Calculated properties

Mn3B10 in C2/m, double counting: fixed, kelvin: 600 by PBEsol+DMFT at 600 K with a fixed double counting, paramagnetic => paramagnet's gap by DMFT 0.0 eV, mass enhancement by DMFT 1.7, electronic heat capacity coefficient γ by DMFT, per formula unit 17.7 mJ/(mol K²), paramagnet's largest lasting local moment along one axis by DMFT 0.5 μB, largest instantaneous local moment along one axis by DMFT 1.83 μB
SiGeO4 in P21, (100) facet, film 8.8 angstroms in thickness by GGA-PBEsol (remark: doubtful: it includes the strain energy of another functional's geometry) => surface energy 1.2 J/m2
AlBN2 in R3m by SevenNet-0 (machine-learned potential) => volume 8 Å³/atom
Cd2LiBrCl4 in P-3m1 by r2SCAN+D4 => static dielectric constant 6